Simulation summary

1. calcite-type indium(III) borate: r2SCAN+rVV10 electron density-of-states effective mass 0.46 m₀, hole DOS mass 6.31 m₀, smallest splitting between the lowest and next conduction bands near the conduction band minimum 3.39 eV, lightest principal electron mass 0.39 m₀, maximum directional electron effective mass 0.64 m₀, magnitude of the exchange splitting of the conduction band edge 0.00 eV